Simulation summary

We ran r²SCAN + spin-orbit coupling on tetragonal Hg2 Se4 Sn1 in I4̄ (remark: The undoped crystal's own electrons and holes change the coefficient by 10 μV/K or more up to 10¹⁸ per cm³ at 600 K and up to 10¹⁹ at 900 K, and the second set's often at heavier doping and lower temperature too. Those values, of which some even have their sign reversed, hang on the gap, and on giving electrons and holes the same relaxation time. r2SCAN usually makes a gap too narrow. HSE06 gives these bands a gap of 0.91 eV) and found that its undoped carriers of each sign (300 K) is 1.8e+14 per cm³, its undoped carriers of each sign (600 K) is 8.5e+16 per cm³ and its undoped carriers of each sign (900 K) is 9.7e+17 per cm³.
We ran r²SCAN + spin-orbit coupling on tetragonal In2 Se4 Sn1 in P4̄2m and found that its valence spin splitting is 98 meV, its conduction spin splitting is 0.00 meV and its conduction spin splitting coefficient α is 0.18 eV Å.
When ZrCoBi in F-43m is calculated with Meep, on r²SCAN with the gap of HSE06, the wire-grid extinction ratio at 365 nm is 45.3 dB and the wire-grid transmittance at 365 nm is 61 %.
When ZrMn4B2 in Cmmm is calculated with r2SCAN meta-GGA, the states at the Fermi level is 0.39 per eV per atom.
We ran r2SCAN meta-GGA on orthorhombic In2 Mo3 O12 in Pbcn and found that its hole mass (along b) is 8.9 m_e, its hole mass (along c) is 9.2 m_e and its hole mass (along a) is 13 m_e.
We ran r²SCAN+rVV10 on glassy hafnium silicon zirconium magnesium oxide (Si/(Hf+Si+Zr+Mg) = 0.31, Zr/(Hf+Si+Zr+Mg) = 0.13, Mg/(Hf+Si+Zr+Mg) = 0.09) (remark: a learned potential made the glass) and found that its harmonic heat capacity (500 K) is 0.453 J/(g K) and its harmonic heat capacity (600 K) is 0.473 J/(g K).
When AgCuIn2Se4 in I-42m is calculated with DFT (PBEsol), the lowest optical phonon at the zone centre (negative if imaginary) is 38.87 cm⁻¹, the mean lattice thermal conductivity at 300 K is 2.696 W/(m K), the lattice thermal conductivity across the c axis at 300 K is 2.868 W/(m K) and the mean lattice thermal conductivity at 300 K with a single isotope of each element is 2.710 W/(m K).
When triclinic C₁₀H₁₀Cl₆OZr in P1̄ is calculated with r²SCAN+rVV10 shifted to the HSE06 gap, the refractive index at long wavelengths is 1.81, the electronic permittivity is 3.28, the refractive index at 589 nm is 1.87, the birefringence at long wavelengths is 0.187, the birefringence at 589 nm is 0.239 and the Abbe number is 17.
We ran r2SCAN meta-GGA on tetragonal As1 Ga1 Ni14 in P4/mmm and found that its mean Bader charge (Ni) is -0.02 e, its mean Bader charge (Ga) is 0.42 e and its mean Bader charge (As) is -0.18 e.
We ran r²SCAN+rVV10 on W3MoSe2S6 in P-6m2 and found that its volume is 18.7 Å³/atom.
We ran r²SCAN with HSE06 band edges on a Zn vacancy defect (Vac(Zn)) in gahnite (ZnAl₂O₄) (in the growth that favours it most) and found that its formation energy with Fermi level at valence band top (charge +4) is 3.11 eV, its formation energy with Fermi level at valence band top (charge +2) is 3.26 eV, its formation energy with Fermi level at valence band top (charge -1) is 5.84 eV and its formation energy with Fermi level at valence band top (charge -2) is 8.27 eV.
When triclinic C₃H₄N₃ORbS₃ in P1̄ is calculated with r²SCAN+rVV10, the energy above hull is 77 meV/atom, the cohesive energy is 4.39 eV/atom and the density is 2.22 g/cm³.
We ran r²SCAN + spin-orbit coupling on p-type conduction in monoclinic ordered Sc₀.₂₅Al₀.₇₅N in Cm and found that its highest power factor over relaxation time (300 K) is 18 ×10¹⁰ W/(m K² s), its highest power factor over relaxation time (600 K) is 29 ×10¹⁰ W/(m K² s) and its highest power factor over relaxation time (900 K) is 31 ×10¹⁰ W/(m K² s).
When Se-site P (P(Se)) in cubic FeSe₂ (in the growth that favours it most) is calculated with r²SCAN with HSE06 band edges, the formation energy with Fermi level at valence band top (charge 0) is 0.64 eV and the formation energy with Fermi level at valence band top (charge -1) is 2.13 eV.
We ran the study of a defect (r²SCAN+rVV10, against HSE06's band edges) on Al-site Be (Be(Al)) in monoclinic Al1 S2 Tl1 in C2/c and found that its defect's formation energy in mid-gap, under the growth that favours it is 0.10 eV.
When monoclinic H2 Mg3 Na1 O12 P3 in C2/c is calculated with r2SCAN meta-GGA, the field gradient Vzz (Na) is 1.23 ×10²¹ V/m², the field gradient's asymmetry (Na) is 0.98, the quadrupole coupling size (Na) is 3.09 MHz, the highest NQR line (Na) is 1.78 MHz, the field gradient Vzz (H) is 1.49 ×10²¹ V/m² and the field gradient's asymmetry (H) is 0.32.